First-principles data

r2SCAN+U predicts that CoMnO$_{3}$ (space group Cmmm, no. 65) has a unit cell volume (Z = 4) of 199.4 Å³ and a volume per atom of 9.970 Å³.
DFT-PBE predicts that MnCo$_{2}$GaC (space group P4/mmm, no. 123) has a cell volume V (5 atoms) of 53.55 Å³.
DFT-r2SCAN predicts that Nb$_{3}$GaC$_{2}$ (space group P6$_{3}$/mmc, no. 194) has a unit cell volume (Z = 2) of 160.1 Å³.
MACE-MPA-0 (machine-learned potential) gives K$_{3}$RbSr$_{4}$Bi$_{4}$ (space group I4mm, no. 107) a conventional cell volume of 1088 Å³, a number of atoms in the cell of 24 and a volume per atom of 45.34 Å³.
DFT-HSE06 predicts that Ti5Cu6Al (space group Immm) has a conventional cell volume (24 atoms) of 342.9 Å³.
DFT-r2SCAN predicts that Sc3CoRh2Pt6 (space group C2/m) has a volume of the conventional unit cell (24 atoms) of 367.9 Å³.
DFT-HSE06 predicts that BaPbBiTaO$_{6}$ (space group Cm, no. 8) (remark: doubtful: this method may have relaxed the cell to another structure than the given one) has a unit cell volume (20 atoms) of 324.5 Å³.
DFT-r2SCAN predicts that CaCl2-type PtO$_{2}$ has a volume of the unit cell (Z = 2) of 64.76 Å³.
DFT-r2SCAN gives MgPo (space group F$\bar{4}$3m, no. 216) a cell volume V (8 atoms) of 295.0 Å³.
DFT-PBE gives Hf$_{2}$CP (space group R$\bar{3}$m, no. 166) a unit cell volume (hexagonal axes, 12 atoms) of 181.8 Å³ and a volume per atom of 15.15 Å³.
DFT-r2SCAN predicts that KTaF$_{6}$ (space group R$\bar{3}$m, no. 166) has a cell volume V (hexagonal axes, Z = 3) of 372.6 Å³ and a volume per atom of 15.53 Å³.
r2SCAN+D4 predicts that TeBiBr (space group P3m1, no. 156) has a unit cell volume of 106.5 Å³ and a number of atoms in the cell of 3.
DFT-HSE06 gives CuSbOS (space group Pmn2$_{1}$, no. 31) a cell volume V of 126.6 Å³ and a number of formula units Z of 2.
Stillinger-Weber (force field) gives Cd3Se2Te (space group P3m1) a cell volume (Z = 2) of 356.2 Å³.
DFT-r2SCAN predicts that PbHfO3 (space group R-3c) has a volume of the unit cell (hexagonal axes, Z = 6) of 414.1 Å³.
r2SCAN+U predicts that LaTi3O6 (space group P212121) has a unit-cell volume of 966.4 Å³ and a number of formula units Z of 8.